ScVN2 in R-3m, #166 was studied in r2SCAN, where its magnetic moment per formula unit equals 0.00 μB.
Within r2SCAN, Co2CuSnGe in Pmma, #51 is found to have a magnetic moment of 1.11 μB/formula unit.
Within HSE06, LiGeN2 in Pna21 is found to have a magnetic moment of 1.0 μB per formula unit.
YTh2Pd2 in R-3 was studied in r2SCAN (remark: the magnetic order is undecided), where its magnetic moment equals 0.59 μB/formula unit.
BaSi(BO3)2 in R-3c, #167 was studied in r2SCAN, where its magnetic moment per formula unit equals 0.00 μB.
Heusler Ni2MnSn in Fm-3m, #225 was studied in revPBE+D3 (remark: D3 may have made this false), where its magnetic moment equals 4.0 μB per formula unit.
Within r2SCAN, V2GeN in P6_3/mmc, #194 is found to have a total magnetic moment per formula unit of 0.00 μB.
Li4VF8 in P2, #3 was studied in PBE+U (remark: another spin order may be lower), where its total magnetic moment equals 1.00 μB per formula unit.
Within r2SCAN+rVV10, BaAs2P in C2, #5 is found to have a total magnetic moment per formula unit of 0.00 μB.
TaNbCo4 in P-3m1, #164 was studied in PBEsol (remark: another spin order may be lower), where its magnetic moment equals 1.16 μB per formula unit.
VCrH4 in R-3m was studied in r2SCAN, where its total magnetic moment per formula unit equals 0.00 μB.
rhombohedral lanthanum cobalt oxide was studied in r2SCAN+U, where its magnetic moment equals 0.00 μB per formula unit.
NbVO4 in P21/c was studied in r2SCAN+U, where its net moment equals 0.00 μB/formula unit.
CaZnNI in Cmcm, #63 was studied in r2SCAN, where its net magnetic moment equals 0.00 μB/formula unit.
RbNa2V3O9 in P-1, #2 was studied in PBE+U, where its total magnetic moment per formula unit equals 0.00 μB.
Within LDA, Fe2PtNi in Pmmm, #47 is found to have a total magnetic moment of 6.13 μB per formula unit.